Calculations on amorphous hafnium titanium oxide (Ti/(Hf+Ti) = 0.23) with r²SCAN+rVV10 (remark: a learned potential made the glass; this method failed its lab check; its conductivities tend to be low) yield a Allen-Feldman thermal conductivity (600 K) of 1.04 W/(m K).
With r²SCAN+rVV10, we obtain for a-Sn0.46In0.27Hf0.16Ga0.11Ox (remark: a learned potential made the glass; this method failed its lab check; its conductivities tend to be low) a Allen-Feldman thermal conductivity (100 K) of 0.423 W/(m K), a Allen-Feldman thermal conductivity (150 K) of 0.568 W/(m K), a Allen-Feldman thermal conductivity (200 K) of 0.673 W/(m K), a Allen-Feldman thermal conductivity (250 K) of 0.746 W/(m K), a Allen-Feldman thermal conductivity (400 K) of 0.863 W/(m K) and a Allen-Feldman thermal conductivity (500 K) of 0.898 W/(m K).
With r²SCAN+rVV10, we obtain for a-Ge–Si–Te (27 at.% Ge, 42 at.% Si and 31 at.% Te) (remark: a learned potential made the glass; this method failed its lab check; its conductivities tend to be low) a Allen-Feldman thermal conductivity (100 K) of 0.157 W/(m K), a Allen-Feldman thermal conductivity (150 K) of 0.173 W/(m K), a Allen-Feldman thermal conductivity (200 K) of 0.181 W/(m K), a Allen-Feldman thermal conductivity (250 K) of 0.185 W/(m K), a Allen-Feldman thermal conductivity (400 K) of 0.191 W/(m K) and a Allen-Feldman thermal conductivity (500 K) of 0.192 W/(m K).
With r²SCAN+rVV10, we obtain for a-Si0.38B0.12C0.5:H (8 at.% H, 2.698 g/cm3) (remark: a learned potential made the glass; this method failed its lab check; its conductivities tend to be low) a Allen-Feldman thermal conductivity (100 K) of 0.529 W/(m K), a Allen-Feldman thermal conductivity (150 K) of 0.854 W/(m K), a Allen-Feldman thermal conductivity (200 K) of 1.09 W/(m K), a Allen-Feldman thermal conductivity (250 K) of 1.26 W/(m K), a Allen-Feldman thermal conductivity (400 K) of 1.53 W/(m K) and a Allen-Feldman thermal conductivity (500 K) of 1.62 W/(m K).
With r²SCAN+rVV10, we obtain for amorphous Sb15Ge9S44Te32 (remark: a learned potential made the glass; this method failed its lab check; its conductivities tend to be low) a Allen-Feldman thermal conductivity (600 K) of 0.153 W/(m K).
Calculations on amorphous Ba30Si30Zr22La18 oxide with r²SCAN+rVV10 (remark: a learned potential made the glass; this method failed its lab check; its conductivities tend to be low) yield a Allen-Feldman thermal conductivity (600 K) of 0.610 W/(m K).
With r²SCAN+rVV10, we obtain for a-GaSiOx (Ga:Si = 79:21) (remark: a learned potential made the glass; this method failed its lab check; its conductivities tend to be low) a Allen-Feldman thermal conductivity (600 K) of 0.870 W/(m K).
With r²SCAN+rVV10, we obtain for amorphous La53Ta27Al15Hf5 oxide (remark: a learned potential made the glass; this method failed its lab check; its conductivities tend to be low) a Allen-Feldman thermal conductivity (600 K) of 0.798 W/(m K).
With r²SCAN+rVV10, we obtain for amorphous gallium indium zinc oxide (Ga0.39In0.39Zn0.22O1.39) (remark: a learned potential made the glass; this method failed its lab check; its conductivities tend to be low) a Allen-Feldman thermal conductivity (100 K) of 0.451 W/(m K), a Allen-Feldman thermal conductivity (150 K) of 0.585 W/(m K), a Allen-Feldman thermal conductivity (200 K) of 0.675 W/(m K), a Allen-Feldman thermal conductivity (250 K) of 0.737 W/(m K), a Allen-Feldman thermal conductivity (400 K) of 0.831 W/(m K) and a Allen-Feldman thermal conductivity (500 K) of 0.859 W/(m K).
With r²SCAN+rVV10, we obtain for amorphous Si69Mg31 oxide (remark: a learned potential made the glass; this method failed its lab check; its conductivities tend to be low) a Allen-Feldman thermal conductivity (100 K) of 0.467 W/(m K), a Allen-Feldman thermal conductivity (150 K) of 0.659 W/(m K), a Allen-Feldman thermal conductivity (200 K) of 0.793 W/(m K), a Allen-Feldman thermal conductivity (250 K) of 0.887 W/(m K), a Allen-Feldman thermal conductivity (400 K) of 1.05 W/(m K) and a Allen-Feldman thermal conductivity (500 K) of 1.11 W/(m K).
Calculations on a-La0.27Te0.73Ox with r²SCAN+rVV10 (remark: a learned potential made the glass; this method failed its lab check; its conductivities tend to be low) yield a Allen-Feldman thermal conductivity (100 K) of 0.296 W/(m K), a Allen-Feldman thermal conductivity (150 K) of 0.370 W/(m K), a Allen-Feldman thermal conductivity (200 K) of 0.419 W/(m K), a Allen-Feldman thermal conductivity (250 K) of 0.454 W/(m K), a Allen-Feldman thermal conductivity (400 K) of 0.510 W/(m K) and a Allen-Feldman thermal conductivity (500 K) of 0.527 W/(m K).
Calculations on amorphous tin-oxygen (33.3 at.% Sn and 66.7 at.% O) with r²SCAN+rVV10 (remark: a learned potential made the glass; this method failed its lab check; its conductivities tend to be low) yield a Allen-Feldman thermal conductivity (100 K) of 0.420 W/(m K), a Allen-Feldman thermal conductivity (150 K) of 0.560 W/(m K), a Allen-Feldman thermal conductivity (200 K) of 0.660 W/(m K), a Allen-Feldman thermal conductivity (250 K) of 0.730 W/(m K), a Allen-Feldman thermal conductivity (400 K) of 0.841 W/(m K) and a Allen-Feldman thermal conductivity (500 K) of 0.875 W/(m K).
Calculations on a-Ta0.48Ti0.27La0.25Ox with r²SCAN+rVV10 (remark: a learned potential made the glass; this method failed its lab check; its conductivities tend to be low) yield a Allen-Feldman thermal conductivity (600 K) of 0.866 W/(m K).
Calculations on amorphous Zr56Ti23Al21 oxide with r²SCAN+rVV10 (remark: a learned potential made the glass; this method failed its lab check; its conductivities tend to be low) yield a Allen-Feldman thermal conductivity (100 K) of 0.490 W/(m K), a Allen-Feldman thermal conductivity (150 K) of 0.716 W/(m K), a Allen-Feldman thermal conductivity (200 K) of 0.881 W/(m K), a Allen-Feldman thermal conductivity (250 K) of 1.00 W/(m K), a Allen-Feldman thermal conductivity (400 K) of 1.19 W/(m K) and a Allen-Feldman thermal conductivity (500 K) of 1.25 W/(m K).
Calculations on amorphous Sb2S3 with r²SCAN+rVV10 (remark: a learned potential made the glass; this method failed its lab check; its conductivities tend to be low) yield a Allen-Feldman thermal conductivity (100 K) of 0.169 W/(m K), a Allen-Feldman thermal conductivity (150 K) of 0.195 W/(m K), a Allen-Feldman thermal conductivity (200 K) of 0.209 W/(m K), a Allen-Feldman thermal conductivity (250 K) of 0.216 W/(m K), a Allen-Feldman thermal conductivity (400 K) of 0.226 W/(m K) and a Allen-Feldman thermal conductivity (500 K) of 0.228 W/(m K).
With r²SCAN+rVV10, we obtain for a-Hf0.38Zr0.24Ta0.21Nb0.17Ox (remark: a learned potential made the glass; this method failed its lab check; its conductivities tend to be low) a Allen-Feldman thermal conductivity (600 K) of 0.978 W/(m K).